Cs2NpI2Br4 (I4/mmm) | r2SCAN+U | magnitude of ms(Np) with SOC 2.87 Bohr magnetons
AgGa3As2Se2 (P-4m2) | r2SCAN+rVV10 | shear modulus 27 GPa | Young's modulus 72 GPa
(110) Sr2Ca2GeTe2 surface (Fdd2) | r2SCAN+rVV10 | surface ionization potential 3.6 eV
ErBiCl6 (C2) | r2SCAN+rVV10 (remark: 4f levels left out) | energy above the hull (EAH) 18 meV/atom | calculated density 4.08 g/cm^3 | formation enthalpy with spin-orbit coupling -1.897 eV atom⁻¹